Calculated properties

Within r2SCAN meta-GGA, V2Si (001) (Pnma) (V termination above Si) is found to have a μ_loc (topmost V atoms) of 1.21 Bohr magnetons.
A neutral Sr vacancy (V_Sr) in SrAl2As2 (P6_3/mmc) (Sr-rich conditions) was studied in r2SCAN meta-GGA, where its formation energy without structural relaxation equals 2.80 eV and its change in total magnetization equals 0.0 Bohr magnetons.
cubic aluminum (111)/orthorhombic gadolinium aluminate (100) was studied in r2SCAN+rVV10, where its smallest cross-interface atomic separation equals 1.83 Å and its interface dipole Δ equals 0.711 eV.
amorphous Al-Ge-Sr-O (cation ratio Al:Ge:Sr = 53:36:11) was studied in r2SCAN+rVV10 (remark: a learned potential made the glass), where its Cahill-Watson-Pohl minimum thermal conductivity at room temperature equals 1.1 W/(m K), its high-temperature k_min from the Cahill model equals 1.2 W/(m K), its vL equals 5.67 km s⁻¹ and its transverse acoustic velocity equals 3.16 km s⁻¹.
NbPd (P4/mmm) was studied in mBEEF, where its E_form equals -0.4 eV per atom.
Tl3CdMn2F9 (P-3m1) was studied in r2SCAN+U, where its Néel temperature equals 26 K, its molecular-field ordering temperature equals 48 K, its ΘCW equals -63 K, its bandwidth of spin-wave excitations equals 4.5 meV, its maximum spin-wave velocity equals 2.1 km s⁻¹ and its lowest magnon velocity equals 1.7 km s⁻¹.
Within r2SCAN+rVV10, Ga2NpF6 (P-3m1) is found to have a minimum Ga–F interatomic distance of 2.10 Å and a minimum Np–F interatomic distance of 2.17 Å.
Interstitial H (H_i) in Zn3In2Se6 (R3) (Δμ at the growth limit of lowest defect ΔHf) was studied in r2SCAN+rVV10 with HSE06 band edges, where its charge-state +1 formation energy (EF at the VB maximum) equals 0.40 eV and its charge-state -1 formation energy (EF at the VB maximum) equals 3.46 eV.